Calculated properties

MnWO3 (R-3, #148) was studied in r²SCAN+U shifted to the HSE06 gap, where its ordinary-ray index of refraction at a wavelength of 589 nm equals 1.93 and its c-axis refractive index at 589 nm equals 2.30.
Within r²SCAN+U shifted to the HSE06 gap, MgMnUO6 (P42nm) is found to have an ordinary-ray index of refraction at a wavelength of 589 nm of 2.47 and a c-axis refractive index at 589 nm of 2.56.
triclinic C<sub>16</sub>H<sub>26</sub>Cl<sub>2</sub>N<sub>2</sub>O<sub>16</sub> (P-1, triclinic) was studied in r²SCAN+rVV10 shifted to the HSE06 gap, where its RI at 589 nm (almost normal to the bc plane) equals 1.55, its refractive index n for 589 nm light polarised at 28° to the c axis equals 1.71 and its n (λ = 589 nm, E at 35° to b) equals 1.87.
trigonal ThPu<sub>2</sub>O<sub>6</sub> (P-3m1, trigonal) was studied in r²SCAN shifted to the HSE06 gap, where its ordinary-ray index of refraction at a wavelength of 589 nm equals 2.38 and its c-axis refractive index at 589 nm equals 2.21.
Within r²SCAN shifted to the HSE06 gap, GdLuO3 (Pnma) is found to have a RI at 589 nm (along a) of 2.02, a refractive index n<sub>b</sub> at 589 nm of 1.98 and a c-axis refractive index at 589 nm of 2.03.
Within r²SCAN shifted to the HSE06 gap, NaSiBO4 (P63) is found to have an ordinary-ray index of refraction at a wavelength of 589 nm of 1.58 and a c-axis refractive index at 589 nm of 1.57. In experiments on NaSiBO4 (isometric), the refractive index is 1.572 (at 589 nm).
monoclinic C<sub>10</sub>H<sub>12</sub>CoN<sub>6</sub>O<sub>6</sub> (C2/c, monoclinic) was studied in r²SCAN+rVV10 shifted to the HSE06 gap, where its RI at 589 nm (almost normal to the bc plane) equals 1.73, its refractive index n<sub>b</sub> at 589 nm equals 1.83 and its refractive index n for 589 nm light polarised at 6° to the c axis equals 1.99.
monoclinic Sc<sub>2</sub>O<sub>3</sub> was studied in r²SCAN shifted to the HSE06 gap, where its principal refractive index at 589 nm (8° from a) equals 2.06, its refractive index n<sub>b</sub> at 589 nm equals 2.11 and its n(589 nm) nearly ⊥ ab equals 2.11. In experiments on Sc2O3 (cubic, Ia-3), the refractive index is 1.9943 (at 589 nm).
Within r²SCAN+rVV10 shifted to the HSE06 gap, triclinic C<sub>9</sub>H<sub>10</sub>Cl<sub>2</sub>N<sub>2</sub> (P-1, triclinic) is found to have a refractive index n for 589 nm light polarised at 34° to the c axis of 1.65, a principal refractive index at 589 nm (57° from a) of 1.99 and a n (λ = 589 nm, E at 34° to b) of 2.16.
monoclinic Cs<sub>2</sub>Ge<sub>3</sub>Cl<sub>8</sub> (C2/m, monoclinic) was studied in r²SCAN+rVV10 shifted to the HSE06 gap, where its principal refractive index at 589 nm (4° from a) equals 1.98, its refractive index n<sub>b</sub> at 589 nm equals 1.98 and its n(589 nm) nearly ⊥ ab equals 2.04.
Within r²SCAN+U shifted to the HSE06 gap, MgMn6(PO4)6 (P1) is found to have a refractive index n for 589 nm light polarised at 20° to the c axis of 1.30, a principal refractive index at 589 nm (40° from a) of 1.78 and a n (λ = 589 nm, E at 27° to b) of 2.11.
rhombohedral Li<sub>4</sub>TbY<sub>3</sub>S<sub>8</sub> (R-3m, rhombohedral) was studied in r²SCAN shifted to the HSE06 gap, where its ordinary-ray index of refraction at a wavelength of 589 nm equals 2.47 and its c-axis refractive index at 589 nm equals 2.36.